DFT results

Within r2SCAN with hybrid band edges, amorphous Si0.8Zn0.2O1.8 on monolayer WSe2 (remark: a learned potential made the glass; this method failed its lab check) is found to have a CBO (Si0.8Zn0.2O1.8 minus WSe2) of 1.628 eV and a VBO (barrier for holes from WSe2 into Si0.8Zn0.2O1.8) of 4.891 eV.
Within r2SCAN+rVV10 with HSE06 band edges, Fm-3m Co2MnGa(110) on Pnma YScO3(001) (remark: this method failed a lab check: a barrier's change between two metals on one substrate) is found to have an n-type SBH of 2.87 eV and a p-type SBH of 3.44 eV.
Within r2SCAN+rVV10 with HSE06 band edges, monolayer SnSe contacted by Cu(111) (remark: this method failed a lab check: a barrier's change between two contacts, against spectra) is found to have an n-type SBH of 0.658 eV and a p-type SBH of 0.887 eV.
monolayer PtTe2 contacted by Pb(100) was studied in r2SCAN+rVV10 with HSE06 band edges (remark: this method failed a lab check: a barrier's change between two contacts, against spectra), where its n-type SBH equals 0.689 eV and its p-type SBH equals -0.038 eV.
Within r2SCAN+rVV10 with HSE06 band edges, In(101) [I4/mmm] deposited on LiNbO2(0001) [P63/mmc] (remark: this method failed a lab check: a barrier's change between two metals on one substrate) is found to have an n-type SBH of 2.16 eV and a p-type SBH of 0.195 eV.
the Pt3Si/GaN(0001) contact was studied in r2SCAN with HSE06 band edges (remark: this method failed its lab check), where its n-type SBH equals 1.57 eV and its p-type SBH equals 1.58 eV.
the YAs/ZnTe(001) contact was studied in r2SCAN with HSE06 band edges (remark: this method failed a lab check: a barrier's change between two contacts on one III–V crystal; this method failed a lab check: a barrier's change between two nitrides or other such compounds on Si or Ge), where its n-type SBH equals 0.968 eV and its p-type SBH equals 0.991 eV.
Experimentally, Au on GaSb has a Schottky barrier for electrons of 0.6 eV (n-type, I0/T vs 1/T) and a Schottky barrier for holes of 0.07 eV (interface Fermi level above valence band maximum). Within r2SCAN with HSE06 band edges, the Au/GaSb(001) contact (remark: this method failed a lab check: a barrier's change between two contacts on one III–V crystal; this method failed a lab check: a barrier's change between two nitrides or other such compounds on Si or Ge) is found to have an n-type SBH of 0.437 eV and a p-type SBH of 0.100 eV.
Pt(110) [Fm-3m] deposited on VS4(11-1) [C2/c] was studied in r2SCAN+rVV10 with HSE06 band edges (remark: this method failed a lab check: a barrier's change between two metals on one substrate), where its n-type SBH equals 1.00 eV and its p-type SBH equals 0.56 eV.
Within r2SCAN+rVV10 with HSE06 band edges, Au(100) [Fm-3m] deposited on PbClF(001) [P4/nmm] (remark: this method failed a lab check: a barrier's change between two metals on one substrate) is found to have an n-type SBH of 0.952 eV and a p-type SBH of 3.34 eV.
monolayer SnSe contacted by Ga(010) was studied in r2SCAN+rVV10 with HSE06 band edges (remark: the sheet didn't stay whole; this method failed a lab check: a barrier's change between two contacts, against spectra), where its n-type SBH equals 0.695 eV and its p-type SBH equals 0.850 eV.
the Be/diamond(111) contact was studied in r2SCAN with HSE06 band edges (remark: this method failed its lab check), where its n-type SBH equals 4.75 eV and its p-type SBH equals 0.54 eV.
Within r2SCAN+rVV10 with HSE06 band edges, Ti3AlC2(0001) [P63/mmc] deposited on LaAlO3(0001) [R-3c] (remark: this method failed a lab check: a barrier's change between two metals on one substrate) is found to have an n-type SBH of 0.92 eV and a p-type SBH of 4.32 eV.
Within r2SCAN+rVV10 with HSE06 band edges, NdHg(110) [Pm-3m] deposited on LaOCl(001) [P4/nmm] (remark: this method failed a lab check: a barrier's change between two metals on one substrate; 4f levels left out) is found to have an n-type SBH of 0.804 eV and a p-type SBH of 4.80 eV.
Within r2SCAN with hybrid band edges, amorphous Al0.7Sc0.3O1.5 on monolayer MoTe2 (remark: a learned potential made the glass; this method failed its lab check) is found to have a CBO (Al0.7Sc0.3O1.5 minus MoTe2) of 1.855 eV and a VBO (barrier for holes from MoTe2 into Al0.7Sc0.3O1.5) of 3.55 eV.
Fd-3m LuIr2(100) on P21 HfZrO4(001) [ferroelectric hafnia (100)] was studied in r2SCAN+rVV10 with HSE06 band edges (remark: this method failed a lab check: a barrier's change between two metals on one substrate), where its n-type SBH equals 1.36 eV and its p-type SBH equals 4.36 eV.
Within r2SCAN with hybrid band edges, B0.6Ga0.4O1.5 in contact with InAs (remark: a learned potential made the glass; this method failed its lab check) is found to have a CBO (B0.6Ga0.4O1.5 minus InAs) of 3.417 eV and a VBO (barrier for holes from InAs into B0.6Ga0.4O1.5) of 3.695 eV.
Within r2SCAN+rVV10 with HSE06 band edges, P4/mbm V3B2(100) on I-42d CdSnP2(100) (remark: this method failed a lab check: a barrier's change between two metals on one substrate) is found to have an n-type SBH of 0.267 eV and a p-type SBH of 0.932 eV.
YGa on 3C-SiC(001) was studied in r2SCAN with HSE06 band edges (remark: this method failed its lab check), where its n-type SBH equals 0.47 eV and its p-type SBH equals 1.76 eV.
Er3Si5 on Si(001), with segregated Zr was studied in r2SCAN with HSE06 band edges (remark: this method failed its lab check; 4f levels left out), where its n-type SBH equals 0.17 eV and its p-type SBH equals 0.95 eV.
monolayer WSSe (S side down) contacted by HfTe2 was studied in r2SCAN+rVV10 with HSE06 band edges (remark: this method failed a lab check: a barrier's change between two contacts, against spectra), where its n-type SBH equals 0.845 eV and its p-type SBH equals 1.085 eV.
Within r2SCAN+rVV10 with HSE06 band edges, Nb2Se3(10-1) [P21/m] deposited on Gd3Ga5O12(110) [Ia-3d] (remark: this method failed a lab check: a barrier's change between two metals on one substrate; 4f levels left out) is found to have an n-type SBH of 2.09 eV and a p-type SBH of 3.11 eV.
Within r2SCAN+rVV10 with HSE06 band edges, Ag(001)/HfO2(210) (polar orthorhombic hafnia type) is found to have an n-type SBH of 2.60 eV.
Al(111) [Fm-3m] deposited on MgTi2O5(001) [Cmcm] was studied in r2SCAN+rVV10 with HSE06 band edges (remark: this method failed a lab check: a barrier's change between two metals on one substrate), where its n-type SBH equals 0.550 eV and its p-type SBH equals 3.90 eV.
Within r2SCAN with hybrid band edges, Sc0.6Zr0.4O1.7 in contact with GaN (remark: a learned potential made the glass; this method failed a lab check: barrier for electrons) is found to have a CBO (Sc0.6Zr0.4O1.7 minus GaN) of 1.261 eV.
Cu(111) [Fm-3m] deposited on BaSnF6(11-20) [R-3] was studied in r2SCAN+rVV10 with HSE06 band edges (remark: this method failed a lab check: a barrier's change between two metals on one substrate), where its n-type SBH equals 1.24 eV and its p-type SBH equals 6.51 eV.